First-principles data

We ran r2SCAN+U on orthorhombic Pr₃MoO₇ (praseodymium molybdenum oxide) (P2₁2₁2₁, no. 19) and found that its largest local spin moment inside an atomic sphere, neglecting 4f moments is 0.49 μ_B, its average spin splitting in the highest 1 eV of occupied states is 0.002 eV, its mean spin-splitting energy over the first 1 eV of the unoccupied bands is 0.005 eV and its total energy of the lowest non-AM ordering minus that of the lowest AM ordering is 0.3 meV per magnetic atom. We ran r2SCAN+rVV10 on Pm6CoCl10 (P-1) and found that its largest local spin moment inside an atomic sphere, neglecting 4f moments is 0.44 μ_B. We ran r2SCAN+U on A-site-ordered perovskite Fe₄Cu₃PrO₁₂ and found that its largest local spin moment inside an atomic sphere, neglecting 4f moments is 3.91 μ_B and its total energy of the lowest non-AM ordering minus that of the lowest AM ordering is -54 meV per magnetic atom. We ran r2SCAN on hexagonal perovskite Ru₂TmBa₃O₉ and found that its largest local spin moment inside an atomic sphere, neglecting 4f moments is 1.36 μ_B and its total energy of the lowest non-AM ordering minus that of the lowest AM ordering is -91 meV per magnetic atom.